Calculations on TaNiSi (F-43m) with WC yield a density of states N(E) averaged over approximately EF ± 0.2 eV of 0.742 states/eV per atom and an average band velocity magnitude at EF of 3.815 10⁵ m/s.
Calculations on Li4MnFe3O8 (No. 12) with r²SCAN+U yield a magnetization M of 0.00 μ_B/atom.